Simulation summary

ScAu (Pnma); r2SCAN; real part of the dielectric constant at a wavelength of 633 nm -2.8; dielectric loss factor ε″ at 633 nm wavelength 15